DFT results

| formula | space group | method | result |
|---|---|---|---|
| Ta2AlC MAX phase | - | DFT (PBEsol) | cell volume (Z = 2) 113.1 Å³ |
| monoclinic Hf2 O6 Zr1 | Cm | DFT (r2SCAN) | conventional cell volume 235.1 Å³; number of formula units Z 2 |